crystal; space group; case; theory; remark; result
SeTeZn2; I-42d; -; a thermal average over PBEsol's bands (fitted to HSE06's, with spin-orbit coupling); -; hole transport effective mass m*σ from HSE06 bands 0.581 m_0
Ba5PdSe4; I4/mmm; -; r2SCAN+rVV10 shifted to the HSE06 gap; -; "theoretical absorption onset relative to the band gap 0.00 eV; direct absorption onset at α = 10 μm⁻¹ 2.18 eV; coefficient of direct absorption for 589 nm light 7.7 per μm; ideal solar conversion efficiency of a 0.5 micron thick PV cell without phonon-assisted absorption 24.2 %"
eta-NNi2Ti4; -; -; DFT (r2SCAN); -; "electric field gradient (EFG) Vzz at nickel nuclei 0.88 ×10²¹ V/m²; EFG asymmetry parameter η at the Ni site 0.00; magnitude of CQ(Ni) 3.47 MHz; highest NQR transition frequency for Ni 1.73 MHz; electric field gradient (EFG) Vzz at nitrogen nuclei 0.33 ×10²¹ V/m²; EFG asymmetry parameter η at the N site 0.00"
B2BaF8; C2/m; -; DFT (r2SCAN); -; "square root of the per-axis mean-square displacement (MSD) of Ba at 0 K 0.041 Å; square root of the per-axis mean-square displacement (MSD) of B at 0 K 0.058 Å; square root of the per-axis mean-square displacement (MSD) of F at 0 K 0.072 Å"
As2CdO6Pb; R3; fixed CdSb2PbO6 cell; DFT-PBEsol; without LO-TO splitting; highest phonon wavenumber at q = 0 (without LO–TO splitting) 707 1/cm
La6N5; C2/m; -; DFT (r2SCAN); -; mean atomic volume 20.4 Å^3/atom
O7Si2Y2; P2_1/m; conduction-band electrons; HSE06 with spin–orbit coupling; -; "thermoelectric power at 300 K and a carrier density of 1e+18 cm⁻³ -431 uV/K; thermoelectric power at 300 K and a carrier density of 1e+19 cm⁻³ -238 uV/K; thermoelectric power at 300 K and a carrier density of 1e+20 cm⁻³ -84 uV/K; thermoelectric power at 300 K and a carrier density of 1e+21 cm⁻³ -24 uV/K"
Mg3Ga; Pm-3m; -; DFT (LDA); -; theoretical electronic band gap 0.00 eV
ThAg2P2; P-3m1; -; DFT (r2SCAN); -; "electron density-of-states effective mass 4.2 m_0; NC (300 K) 2.2e+20 cm^-3; energy difference between the first and second conduction bands 0.62 eV; mh 0.53 m_0; m*_DOS,h 1.1 m_0; NV (300 K) 3e+19 cm^-3"
Al2Au2SeTe3; C2; -; a search for surface states (r2SCAN+rVV10); "may differ on a face or cut of like energy; the crystal distorts in a learned potential"; "theoretical in-gap extent of unoccupied surface states below the bulk CBM 0.00 eV; theoretical extent of occupied surface states into the band gap 0.00 eV; theoretical combined extension of occupied and unoccupied surface states into the gap 0.00 eV"
Co2O3; Pbca; -; r2SCAN+U; -; CBM effective mass 2.60 m_0
Ba3Pt2Zn3; Cmcm; -; r2SCAN, with independent particles; -; "k_film(193 nm) 1.25; film refractive index at 193 nm 1.13"
AlGdZn; P6_3/mmc; -; DFT (r2SCAN); -; "imaginary part of the interband dielectric function at 3 eV 13; imaginary part of the interband dielectric function at 5 eV 8.7"
IrPb on top of a-SiO2; -; -; DFT (r2SCAN); a learned potential made the glass; "effective workfunction Φ_eff 3.99 eV; vacuum work function of the electrode cleaved from the insulator 3.92 eV; rigid work of separation 0.077 J m-2"
cubic O3Y2; Ia-3; S atom occupying an O lattice site (S(O)); DD-RSH-CAM; -; "(4+/2+) thermodynamic transition level above the valence band edge 2.16 eV; (4+/2+) thermodynamic transition level below the conduction band edge 4.89 eV; (2+/0) thermodynamic transition level above the valence band edge 2.78 eV; (2+/0) thermodynamic transition level below the conduction band edge 4.27 eV"
4H-Se2Sn; -; -; r2SCAN+rVV10 and r2SCAN; signs depend on the cell's orientation; "piezoelectric tensor component e15 0.09 C/m2; piezoelectric tensor component e31 -0.01 C/m2; piezoelectric tensor component e33 0.04 C/m2"
FeNb2; I4/mmm; double counting: fixed, bands: r2scan, kelvin: 600; r2SCAN+DMFT at 600 K with a fixed double counting; -; magnetic-ion character at the poorer band edge in DMFT, set to 0 if gapless or if a wide band determines the gap 0.00 %
Au4YZn3; R-3m; -; DFT (r2SCAN); -; "elastic stiffness constant C11 181 GPa; elastic stiffness constant C12 96.3 GPa; elastic stiffness constant C13 87.4 GPa; elastic stiffness constant C33 116 GPa; elastic stiffness constant C44 25.5 GPa; elastic stiffness constant C14 -16.8 GPa"
Ta4FeNi; P4/mcc; -; DFT (r2SCAN); -; "plasma energy ħω_p 2.96 eV; RMS Fermi velocity 2.40 ×10⁵ m/s; ρ0λ product 15.4 ×10⁻¹⁶ Ω m²; lowest plasma frequency ωp 2.88 eV; maximum plasma frequency 3.13 eV; electrical resistivity times electron mean free path (ρ·λ) for transport along the best axis 14.1 ×10⁻¹⁶ Ω m²"
alpha-GeTe; R3m; +0.5% uniaxial strain along [1-100]; DFT (r2SCAN); -; frequency of the lowest Γ-point optical mode (negative values denote imaginary frequencies) 102.7 1/cm
BeZnGe2As4; I-42m; -; G₀W₀@HSE06 with spin-orbit coupling; -; "signed inversion gap at the G0W0 level (negative when bands are inverted) 0.99 eV; G₀W₀ margin of the topological class 0.99 eV"
Co3PtSc2; P6_3/mmc; -; DFT (r2SCAN); -; "imaginary part of the interband dielectric function at 0.5 eV 80; imaginary part of the interband dielectric function at 0.75 eV 54; imaginary part of the interband dielectric function at 1 eV 45; imaginary part of the interband dielectric function at 1.25 eV 31; imaginary part of the interband dielectric function at 1.5 eV 28; imaginary part of the interband dielectric function at 2 eV 24"
Ta11Nb; Cmmm; (010) surface, 20.9 Å film; rev-vdW-DF2; -; DOS within ~0.2 eV of EF 1.336 states/eV per atom
Pd7Pt3Cu2; P2/m; -; DFT (r2SCAN); -; D(EF) with spin-orbit interaction 1.36 per eV per atom